DFT results

Task: estimate the r²SCAN with the RPA's correction result for neutral V_Pt in SnPt5Si in P4/mmm.
Answer: formation energy of a neutral Pt vacancy including the random phase approximation correction 0.80 eV